First-principles data

compound, space group, method, mean linear thermal expansion coefficient at 300 K [10⁻⁶/K], mean Grüneisen parameter at 300 K, heat capacity at constant pressure at 300 K [J/(mol K)], entropy at 298.15 K [J/(mol K)]
RhMg, R-3m, PET-OMAD-S (machine-learned potential), 12.58, 1.779, 46.36, 58.86